HSE06 predicts that Cs2Na2B10O17 in C2/c, #15 has a bulk modulus in HSE06 of 31 GPa, a shear modulus in HSE06 of 23 GPa and a Young's modulus in HSE06 of 54 GPa. HSE06 predicts that the H self-interstitial (H_i) in TlHCO2 in Pnna, #52 has a transition level above valence band (+1/-1) of 2.71 eV and a transition level below conduction band (+1/-1) of 1.70 eV. r2SCAN gives Co21Ga2B6 in Fm-3m, #225 a magnetisation of 1.08 T and a spin polarisation at Fermi level of -59 %. r2SCAN predicts that Zn2HfO4 in C2/m, #12 has a rms displacement along one axis at 298 K (Zn) of 0.088 Å, a rms displacement along one axis at 298 K (Hf) of 0.068 Å and a rms displacement along one axis at 298 K (O) of 0.083 Å. r2SCAN gives a CuAl3SiAs4Te(01-2) slab in P1, #1 a surface energy of 0.69 J/m². r2SCAN+rVV10 shifted to the HSE06 gap gives K2PtI2Br4 in I4/mmm, #139 a refractive index at long wavelengths of 2.24, an electronic permittivity of 5.01, a refractive index at 589 nm of 2.68, a birefringence at long wavelengths of 0.222, a birefringence at 589 nm of 0.589 and an onset of direct absorption at 1 per μm of 2.15 eV. r2SCAN with HSE06 band edges predicts that a Ti dopant on a Ta site (Ti_Ta) in ferroelectric LiTaO3 in R3c, #161 (in the growth regime where the defect forms most readily) has a formation energy with Fermi level at valence band top (charge +2) of -0.47 eV, a formation energy with Fermi level at valence band top (charge 0) of 2.00 eV, a formation energy with Fermi level at valence band top (charge -1) of 3.02 eV and a formation energy with Fermi level at valence band top (charge -2) of 7.92 eV. r2SCAN predicts that La4IrPt3 in Pmm2, #25 has a mean Bader basin volume (La) of 21.5 Å³, a mean Bader basin volume (Ir) of 28.1 Å³ and a mean Bader basin volume (Pt) of 28.4 Å³. r2SCAN+rVV10 with HSE06 band edges gives PtTe2 on HfNI (remark: this method failed a lab check: barrier for holes) a hole barrier from the lower sheet into the upper of -0.729 eV. r2SCAN predicts that a Nb3Ru4Zn(312) slab in P4/mmm, #123 has a work function of 3.94 eV. HSE06+SOC gives electrons in Ca2Sn in Pnma a Seebeck coefficient at 900 K (doping 1e+18 per cm³) of -79 μV/K, a Seebeck coefficient at 900 K (doping 1e+19 per cm³) of -248 μV/K, a Seebeck coefficient at 900 K (doping 1e+20 per cm³) of -254 μV/K and a Seebeck coefficient at 900 K (doping 1e+21 per cm³) of -109 μV/K. r2SCAN+rVV10 predicts that Bi5Se5S2 in C2/m, #12 has a resistivity times mean free path along worst axis of 128 ×10⁻¹⁶ Ω m². r2SCAN predicts that Ag3O4 in P2_1/c, #14 has a unscreened plasma energy of free electrons of 1.82 eV, a least unscreened plasma energy over polarisations of 1.57 eV, a sunlight absorbed by an opaque piece of 63 %, a daylight through a 10 nm film of 32 %, a width of hyperbolic range of 0.00 eV and a mean interband ε2 from 800 to 2500 nm of 5.8. r2SCAN and HSE06 predicts that AuRu(PO4)2 in P-1 has a strongest infrared line of 965 cm-1, a strongest infrared line's intensity of 5062 km/mol, a total infrared intensity of 14582 km/mol and a highest polar longitudinal frequency of 1186 cm-1. r2SCAN predicts that Y2Pd4In3 in Cmce, #64 has a permittivity at 633 nm (ε1) of -6.3 and a permittivity at 633 nm (ε2) of 13. HSE06 gives Tl5V3Cl12 in P-62m, #189 a sizes of the largest moments within atomic spheres (V) of 2.28 μB. r2SCAN predicts that Ca6Zn5Sn in Immm, #71 has a resistivity times mean free path along worst axis of 21.4 ×10⁻¹⁶ Ω m². HSE06 predicts that the (10-10) surface of CTGS (Ca3Ga3TaSi2O14) (outermost layer O, subsurface Ca, from the bulk band edges) has a surface electron affinity of 2.91 eV. MACE-MPA-0+D3(BJ) (machine-learned potential) predicts that CaN2Cl2 in C2/m, #12 ((001) in-plane biaxial strain of +2.4%) has a lowest optical phonon at the zone centre (negative if imaginary) of 59.07 cm⁻¹. r2SCAN gives TaCo2B in P2_1/c, #14 a shear modulus of 166 GPa, a Young's modulus of 413 GPa, a Poisson ratio of 0.24, a density of 12 g/cm³, a hydrostatic bulk modulus of 266 GPa and a universal anisotropy index of 0.15. r2SCAN+rVV10 gives a TlCdBr3(001) slab in Pnma, #62 (outermost layer Br, subsurface Tl) a tensile surface stress averaged over directions of -0.1 N/m. r2SCAN gives Zr5SbAs2 in I4/mcm, #140 a bulk modulus of 132 GPa. r2SCAN+rVV10 with HSE06 band edges predicts that a Te dopant on an I site (Te_I) in PbIBr in Pnma, #62 (in the growth regime where the defect forms most readily) (remark: further charges may be stable) has a formation energy with Fermi level at valence band top (charge +3) of -1.44 eV, a formation energy with Fermi level at valence band top (charge +2) of -0.12 eV, a formation energy with Fermi level at valence band top (charge +1) of 0.45 eV, a formation energy with Fermi level at valence band top (charge 0) of 1.36 eV and a formation energy with Fermi level at valence band top (charge -1) of 2.48 eV. r2SCAN gives V4CuAuC2 in P-6m2, #187 a permittivity at 633 nm (ε1) of -1.7 and a permittivity at 633 nm (ε2) of 30. r2SCAN+U gives SrLaTi2O6 in Pc, #7 an energy above hull of 4 meV/atom and a density of 5.68 g/cm³. r2SCAN predicts that Ni6GaAl3 in P2_1/m, #11 has a states at the Fermi level of 0.53 per eV per atom. r2SCAN+rVV10 with HSE06 band edges predicts that a MgNb2O6(110)/PrN(100) stack (remark: 4f levels left out) has a valence offset (film less substrate) of -3.93 eV and a conduction offset (film less substrate) of 0.837 eV. PET-MAD-S 1.6+D3(BJ) (machine-learned potential) predicts that BeZnGe2As4 in I-4 has a lowest optical phonon at the zone centre (negative if imaginary) of 90.45 cm⁻¹. r2SCAN predicts that Hg2ZnSTe2 in Cm, #8 has a lowest optical phonon at the zone centre (negative if imaginary) of 21.35 cm⁻¹. PBEsol predicts that Ti2AuBe2 in P4/mbm, #127 has a bulk modulus of 152 GPa. r2SCAN predicts that HfCu5Au6 in Immm, #71 has a nearest neighbours (Cu–Au) of 2.65 Å and a nearest neighbours (Hf–Au) of 2.79 Å. r2SCAN+rVV10 gives BiO2 in Pna2_1, #33 a bulk modulus of 82 GPa.